When a sheet of beta-H$_2$CoO$_2$ (3 layers) is calculated with r2SCAN+rVV10, the net magnetic moment is 0.60 μB/atom.
We ran HSE on Cs$_2$MoF$_5$ in P4/mmm (+0.75% biaxial strain in the (001) plane) (remark: not the ground state) and found that its lattice constant a is 6.807 Å, its lattice constant c is 4.161 Å, its density is 3.934 g/cm³, its mean distance to the nearest neighbour is 2.333 Å, its shortest distance from F to its first shell of neighbours is 2.036 Å and its longest distance from F to its first shell of neighbours is 2.081 Å.
When Ir4PtAl5 in P4/mmm is calculated with PET-MAD-S 1.6 (machine-learned potential) (remark: doubtful: it relaxed to a cell whose proportions differ from the given one's by over 8%), the bulk modulus is 195 GPa.
When Pd12Ag3Al in P4/mmm is calculated with r²SCAN, the interband ε2 (3 eV) is 9.3 and the interband ε2 (5 eV) is 4.8.
When BaPtBi in P-6m2 is calculated with r2SCAN+rVV10, the wavelength (dip in reflectance) is 430 nm and the reflectance (dip in reflectance) is 24 %.
When Ti$_4$Sn(PO$_4$)$_6$ in R-3 is calculated with r²SCAN, the field gradient Vzz (Sn) is -9.60 ×10²¹ V/m², the field gradient's asymmetry (Sn) is 0.00, the field gradient Vzz (P) is 1.01 ×10²¹ V/m² and the field gradient's asymmetry (P) is 0.56.
We ran r²SCAN on Y2Co2Sn in C2/c and found that its plasma frequency is 1.91 eV, its rms Fermi velocity is 2.56 ×10⁵ m/s, its resistivity times mean free path is 39.2 ×10⁻¹⁶ Ω m², its lowest plasma frequency is 1.79 eV, its highest plasma frequency is 2.01 eV and its resistivity times mean free path along best axis is 36.3 ×10⁻¹⁶ Ω m².
When a neutral native P interstitial in K$_2$NaInP$_2$ in C2/c (24-atom cell) is calculated with HSEsol, the computed widest gap near the Fermi level is 0.426 eV, the computed gap between filled and empty levels is 0.426 eV and the largest spin moment on one atom is 0.181 μB.
We ran r2SCAN+rVV10 with HSE06 band edges on a vacant Sr site in Sr$_3$AlAs$_3$ in Cmce (site 8f at 0 0.17 0.15) (remark: further charges may be stable) and found that its transition level above valence band (-1/-2) is 0.60 eV and its transition level below conduction band (-1/-2) is 0.98 eV.
We ran a fit to the RPA's screening (on r2SCAN's bands) on Cd$_2$Ge$_2$Te$_3$Se in R3m and found that its inverse range of the screening is 1.16 Å⁻¹.
When Hf$_2$MoIr in P4/mmm is calculated with r²SCAN, the wavelength (dip in reflectance) is 480 nm and the reflectance (dip in reflectance) is 45 %.
When Ti$_2$Rh$_2$Co$_2$ZnAl in P4mm is calculated with GGA-PBEsol, the volume is 12.8 Å³/atom.
We ran r2SCAN+rVV10 and r2SCAN on C$_4$H$_8$ClLiO$_2$ in P2$_1$2$_1$2$_1$ and found that its electron Frohlich coupling is 3.54, its electron polaron binding is 123 meV, its electron polaron mass is 4.0 m_e and its mean longitudinal polar phonon is 33 meV.
When electrons in Ba$_4$Nb$_2$O$_9$ in P6$_3$/m is calculated with HSE06 with spin–orbit coupling, the Seebeck coefficient at 900 K (doping 1e+18 per cm³) is -732 μV/K, the Seebeck coefficient at 900 K (doping 1e+19 per cm³) is -534 μV/K, the Seebeck coefficient at 900 K (doping 1e+20 per cm³) is -337 μV/K and the Seebeck coefficient at 900 K (doping 1e+21 per cm³) is -147 μV/K.
We ran r²SCAN on Y$_2$MgRu$_3$ in P6$_3$/mmc and found that its nearest neighbours (Ru–Ru) is 2.63 Å, its nearest neighbours (Mg–Ru) is 2.73 Å and its nearest neighbours (Y–Ru) is 3.13 Å.
We ran r²SCAN on Ba5Al5Sn in P-6m2 and found that its states at Fermi level with spin-orbit coupling is 0.33 per eV per atom.
When the (10-10) surface of Ti3TaSn2 in P-3m1 (16.1 Å film) is calculated with rVV10, the work function is 4.33 eV.
When Li2MgZnAs2 in P-4m2 is calculated with HSE, the lowest optical phonon at the zone centre (negative if imaginary) is 105.6 cm⁻¹.
When TiWCu in P4/nmm is calculated with Meep, on r2SCAN, the contrast of the mask's dense lines is 91.1 % and the mask's difference in best focus between two pitches is 9.9 nm.
We ran r2SCAN+rVV10 on Tl$_5$Se$_2$Cl in P4/ncc and found that its shear modulus is 12.6 GPa, its Young's modulus is 32.6 GPa, its Poisson ratio is 0.29, its density is 8.61 g/cm³, its hydrostatic bulk modulus is 25.7 GPa and its universal anisotropy index is 0.15.
We ran HSE on AcMgPuO$_6$ in P312 and found that its computed band gap is 2.94 eV.
When MnZn$_2$Ga in P4/mmm is calculated with r²SCAN, the bulk modulus is 90 GPa.
We ran r²SCAN on Cu$_2$AlSe$_3$ in Cc and found that its plasma frequency is 2.51 eV, its rms Fermi velocity is 3.14 ×10⁵ m/s, its resistivity times mean free path is 26.1 ×10⁻¹⁶ Ω m², its lowest plasma frequency is 2.16 eV, its highest plasma frequency is 2.93 eV and its resistivity times mean free path along best axis is 18.7 ×10⁻¹⁶ Ω m².
We ran r²SCAN on Mg$_8$Ni$_4$B in Fd-3m and found that its nearest neighbours (Ni–B) is 1.91 Å, its nearest neighbours (Mg–B) is 2.57 Å and its nearest neighbours (Mg–Ni) is 2.64 Å.